Computed values

r2SCAN+D3(BJ)-ATM gives TaNbS5 (P1, triclinic) a volume of the conventional unit cell (21 atoms) of 479.5 Å³.

r2SCAN+U predicts that NiHf2O5 (P-1, triclinic) has a volume of the conventional unit cell (64 atoms) of 702.7 Å³.